First-principles data

Q: What does r2SCAN+U give for double perovskite La₂MgMnO₆ (112̄) (on: anion)?
A: The adsorption energy of atomic hydrogen on a surface anion is -1.62 eV.